DFT results

crystal, space group, case, theory, remark, result
anatase (TiO₂), -, Cuᵢ, DD-RSH-CAM, further charges may be stable, ε(3+/2+) − Ev 0.88 eV; Ec − ε(3+/2+) 3.76 eV; ε(2+/1+) − Ev 4.49 eV; Ec − ε(2+/1+) 0.15 eV
ordered Cs₁.₅Na₀.₅Se, Ibam, -, r²SCAN+rVV10 shifted to the HSE06 gap, -, direct absorption edge (α = 1 μm⁻¹) 3.04 eV; computed absorption onset energy minus bandgap 0.26 eV; direct absorption edge (α = 10 μm⁻¹) 3.73 eV; direct absorption coefficient at 589 nm 0.00 per μm; photovoltaic efficiency limit of a 0.5 μm film from direct optical transitions 3.8 %